At the HSEsol level, tetragonal Cl4Cs2Mo in P4/mmm shows a unit cell volume of 506.9 Å³ and a number of formula units Z of 2. At the r²SCAN level, rock salt BaSe shows a volume of the conventional unit cell (Z = 4) of 293.7 Å³ and a volume per atom of 36.71 Å³. According to r²SCAN, monoclinic F4O2Rb2W in Cm has a volume of the conventional unit cell (Z = 2) of 301.0 Å³. At the GGA-PBEsol level, orthorhombic MnS2 in Pnnm shows a volume of the conventional unit cell of 80.76 Å³ and a number of formula units Z of 2. At the GGA-PBEsol level, rock-salt ZrC in Fm-3m shows a unit cell volume (Z = 4) of 101.8 Å³. According to PBE+D3, antifluorite K2O in Fm-3m has a volume of the conventional unit cell (Z = 4) of 257.6 Å³. At the r²SCAN level, rhombohedral KNbS3 in R-3 shows a unit cell volume (hexagonal axes) of 772.0 Å³ and a number of formula units Z of 6. At the PET-OMAD-S (machine-learned potential) level, trigonal HgTe4Zn3 in P3m1 shows a unit cell volume of 236.8 Å³, a number of formula units Z of 1 and a volume per atom of 29.60 Å³. At the r2SCAN+D3(BJ) level, monoclinic Br2IOV in C2/m shows a cell volume of 493.7 Å³, a number of atoms in the cell of 20 and a volume per atom of 24.69 Å³. According to PET-OMat-S (machine-learned potential), monoclinic GaInSSe2 in Cc has a cell volume of 553.3 Å³ and a number of formula units Z of 4. At the PET-OMAD-S (machine-learned potential) level, tetragonal CdMgSSe in I41md shows a volume of the unit cell of 320.5 Å³ and a number of atoms in the cell of 16. At the GGA-PBEsol level, Cs2HI in P4/mbm shows a unit cell volume (8 atoms) of 323.8 Å³. According to LDA, rhombohedral Mg2SSe in R-3m has a volume of the unit cell (hexagonal axes) of 218.2 Å³, a number of formula units Z of 3 and a volume per atom of 18.19 Å³. At the r²SCAN level, orthorhombic BeGaN3Si in C222 shows a unit cell volume (24 atoms) of 222.7 Å³ and a volume per atom of 9.280 Å³. At the GFN1-xTB (tight binding) level, Al12P9SbAs2 in Cm shows a cell volume V of 1041 Å³, a number of atoms in the cell of 48 and a volume per atom of 21.68 Å³. At the PET-OMat-S (machine-learned potential) level, Co2PtPd in Cmmm shows a unit-cell volume of 106.9 Å³ and a number of atoms in the cell of 8.